Calculated properties

compound; symmetry; case; theory; Seebeck coefficient α for a doping density of 1e+18/cm³ at 900 K [uV/K]; Seebeck coefficient α for a doping density of 1e+19/cm³ at 900 K [uV/K]; Seebeck coefficient α for a doping density of 1e+20/cm³ at 900 K [uV/K]; Seebeck coefficient α for a doping density of 1e+21/cm³ at 900 K [uV/K]
triclinic Ge5Si11; #1; holes in the valence band; HSE06+SOC; 598; 440; 249; 81
monoclinic TlBS3; #14; electrons in the conduction band; HSE06+SOC; -691; -493; -299; -125